Formula  Theory  Result
PtSi (101) [Pnma] grown on SiGe (110) [F-43m]  r2SCAN+rVV10  shortest distance across 2.38 Å; interface dipole 0.0310 eV
AcH2 (111) [Fm-3m] grown on SrF2 (111) [Fm-3m]  r2SCAN+rVV10  shortest distance across 2.51 Å; interface dipole 0.645 eV
GeO2 (10-11) [P3121] grown on La2SiO5 (100) [P21/c]  r2SCAN+rVV10  shortest distance across 1.75 Å
Sc2O3 (100) [Ia-3] grown on SiC (100) [F-43m]  r2SCAN+rVV10  shortest distance across 1.62 Å; interface dipole -0.864 eV
Ti3O (0001) [P-31c] grown on BN (111)B [F-43m]  r2SCAN+rVV10  shortest distance across 2.05 Å; interface dipole -0.85 eV
Cmcm InPO4(011) on Pna21 CdP2(100)  r2SCAN+rVV10  shortest distance across 2.19 Å
Fm-3m HfN(100) on Pnnm RuAs2(101)  r2SCAN+rVV10  shortest distance across 2.58 Å; interface dipole -2.64 eV
PtCoO2 (0001) [R-3m] grown on Sc2S3 (001) [Fddd]  r2SCAN+rVV10  shortest distance across 2.24 Å; interface dipole 0.77 eV